DFT results

At the HSE06 level, a pair made of H at an interstitial site and a Hf monovacancy in ferroelectric orthorhombic HfO<sub>2</sub> (remark: v_Hf(-4) may not be converged; v_Hf can rearrange into a lower defect) shows a binding energy (positive if they attract) (Fermi level at mid-gap) of 2.46 eV.